## Ca2YNbO6 in C2/m
DFT (r2SCAN) results
4d orbital population per Y atom (occupied states): 1.2
occupied Y 4d band centre relative to the VBM: -2.29 eV
4d orbital population per Nb atom (occupied states): 2.5
occupied Nb 4d band centre relative to the VBM: -3.27 eV
2p orbital population per O atom (occupied states): 5.1
occupied O 2p band centre relative to the VBM: -1.63 eV